First-principles data

## RhPt8Pd2 [C2/m]
PET-OMAD-S (machine-learned potential) results
unit cell volume (Z = 2): 324.4 Å³

## LiBH4 [Pnma]
r2SCAN+D3 results
cell volume (24 atoms): 195.4 Å³